{"formula": "Sc4IrCu2Ga", "sg": "R-3m", "xc": "DFT-r2SCAN", "density of states at the Fermi level [per eV per atom]": 0.55}
{"formula": "Cs2Tl2ZnF6", "sg": "C2/m", "xc": "DFT-r2SCAN", "electron effective mass [m₀]": 0.82}
{"formula": "CaLaAu4Zn2", "sg": "P4/mmm", "xc": "DFT-r2SCAN", "ρλ along the worst axis [×10⁻¹⁶ Ω m²]": 13.5}
{"formula": "Pna21 LiB3O5(100) on Pm-3m BaSnO3(110)", "xc": "r2SCAN+rVV10 with HSE06 band edges", "valence band lineup (LiB3O5 measured from BaSnO3) [eV]": 0.0575, "conduction band lineup (LiB3O5 measured from BaSnO3) [eV]": 5.89}
{"formula": "ScBSe3", "sg": "R-3c", "xc": "PET-MAD-S 1.6 (machine-learned potential)", "c44 [GPa]": 31.78, "Poisson's ratio (Voigt–Reuss–Hill average)": 0.279, "aggregate compressional wave velocity V_P [km s⁻¹]": 4.945, "aggregate shear-wave velocity V_S [km s⁻¹]": 2.737, "Debye temperature from elastic constants [K]": 321.6}
{"formula": "CoIrCuZn", "sg": "F-43m", "xc": "DFT-r2SCAN", "density of states within about 0.2 eV of the Fermi energy [states/eV per atom]": 0.527, "average Fermi velocity [10⁵ m/s]": 3.974, "spin polarisation of the electronic states near the Fermi level [%]": -40.61, "maximum site-projected spin moment [μ_B]": 2.100}
{"formula": "Y2MgIn2", "sg": "P4/mbm", "xc": "DFT-r2SCAN", "reflectivity at 450 nm [%]": 47, "reflectivity at 550 nm [%]": 48, "reflectivity at 633 nm [%]": 49, "reflectivity at 650 nm [%]": 49}
{"formula": "AgFeO2", "sg": "I-42d", "xc": "DFT-PBEsol", "maximum site-projected spin moment [μ_B]": 3.300}